Computed values

AgYCa2 [P4mm, No. 99] was studied in DFT (r2SCAN), where its unit cell volume equals 129.9 Å³ and its number of formula units Z equals 1. Sc3TiAs4 [Pm-3m] was studied in r2SCAN+rVV10, where its unit cell volume (Z = 1) equals 155.4 Å³. Al3Se4 [P-43m, No. 215] was studied in DFT-PBEsol, where its unit cell volume equals 167.2 Å³ and its number of formula units Z equals 1. CoYSi [P4/nmm, No. 129] was studied in r2SCAN+rVV10, where its unit cell volume (6 atoms) equals 104.0 Å³. Within vdW-DF-cx, Tl3SeF [R-3, No. 148] is found to have a unit cell volume (hexagonal axes, Z = 6) of 856.8 Å³ and a volume per atom of 28.56 Å³. Within DFT-PBEsol, GaAl3Ir2Zr2 [Cm, No. 8] is found to have a unit cell volume of 266.8 Å³ and a number of formula units Z of 2. Within hybrid DFT (HSE06), Al4Mo3Nb [Pm, No. 6] is found to have a unit cell volume (8 atoms) of 123.3 Å³. In2Ga4PBi5 [P3m1, No. 156] was studied in hybrid DFT (HSE06), where its unit cell volume (Z = 1) equals 382.8 Å³.